crystal & symmetry & system & method & result \\
\hline
NaAg3HfSe4 & P-43m, No. 215 & T/K = 300 & r2SCAN+rVV10 & frequency below which heat is carried in 100 nm grains (50%) 21 cm-1; frequency below which heat is carried in 100 nm grains (90%) 79 cm-1 \\
Ba3Te2O9 & P63/mmc, No. 194 & T/K = 600 & r2SCAN meta-GGA & frequency below which heat is carried in 100 nm grains (50%) 61 cm-1; frequency below which heat is carried in 100 nm grains (90%) 360 cm-1 \\
Mg2SnS4 & Pnma & at 600 K & r2SCAN meta-GGA & frequency below which heat is carried in 100 nm grains (50%) 53 cm-1; frequency below which heat is carried in 100 nm grains (90%) 142 cm-1 \\
Cd2Zn2TeSe3 & C2 & at 300 K & r2SCAN+rVV10 & frequency below which heat is carried in 100 nm grains (50%) 38 cm-1; frequency below which heat is carried in 100 nm grains (90%) 102 cm-1 \\
KCu(CO3)F & Pmc21, No. 26 & T/K = 300 & r2SCAN meta-GGA & frequency below which heat is carried in 100 nm grains (50%) 64 cm-1; frequency below which heat is carried in 100 nm grains (90%) 259 cm-1 \\
spinel hafnium(IV) nitride & - & T/K = 300 & r2SCAN meta-GGA & frequency below which heat is carried in 100 nm grains (50%) 90 cm-1; frequency below which heat is carried in 100 nm grains (90%) 262 cm-1 \\
AlCrRhO6 & P42nm, No. 102 & T/K = 600 & r2SCAN meta-GGA & frequency below which heat is carried in 100 nm grains (50%) 123 cm-1; frequency below which heat is carried in 100 nm grains (90%) 293 cm-1 \\
alpha-quartz beryllium fluoride & P3121, No. 152 & T/K = 300 & r2SCAN meta-GGA & frequency below which heat is carried in 100 nm grains (90%) 498 cm-1 \\
Ta3W(PO4)6 & R3, No. 146 & T/K = 300 & r2SCAN+U & frequency below which heat is carried in 100 nm grains (50%) 46 cm-1 \\
Al4(P2S6)3 & C2 & at 300 K & r2SCAN+rVV10 & frequency below which heat is carried in 100 nm grains (50%) 59 cm-1; frequency below which heat is carried in 100 nm grains (90%) 96 cm-1 \\
GaCrV3Se8 & R3m, No. 160 & T/K = 600 & r2SCAN meta-GGA & frequency below which heat is carried in 100 nm grains (50%) 50 cm-1; frequency below which heat is carried in 100 nm grains (90%) 90 cm-1 \\
InMoO4 & Cmmm, No. 65 & T/K = 300 & r2SCAN+U & frequency below which heat is carried in 100 nm grains (50%) 130 cm-1; frequency below which heat is carried in 100 nm grains (90%) 273 cm-1 \\
AgPd2(PO4)2 & Fddd, No. 70 & T/K = 600 & r2SCAN meta-GGA & frequency below which heat is carried in 100 nm grains (50%) 60 cm-1; frequency below which heat is carried in 100 nm grains (90%) 195 cm-1 \\
InCrF4 & C2/m & at 300 K & r2SCAN+U+rVV10 & frequency below which heat is carried in 100 nm grains (50%) 97 cm-1; frequency below which heat is carried in 100 nm grains (90%) 482 cm-1 \\
Ce3FeAlS7 & P63, No. 173 & T/K = 300 & r2SCAN meta-GGA & frequency below which heat is carried in 100 nm grains (50%) 42 cm-1; frequency below which heat is carried in 100 nm grains (90%) 133 cm-1 \\
MgTi2O2(PO4)2 & P21/c & at 600 K & r2SCAN meta-GGA & frequency below which heat is carried in 100 nm grains (50%) 90 cm-1; frequency below which heat is carried in 100 nm grains (90%) 445 cm-1 \\